Computed values

Q: What does DFT-r2SCAN give for ZnCa2Ge2 (#12)?
A: The nearest-neighbour Zn–Ge distance is 2.56 Å, the d_NN(Ge–Ge) is 2.59 Å and the nearest-neighbour Ca–Ge distance is 3.09 Å.

Task: estimate the DFT-r2SCAN result for Au2ZrSn (P4/mmm).
Answer: lightness (L*) 77, a* value -2, color parameter b* 4 and colour coordinate C* (CIELAB) 5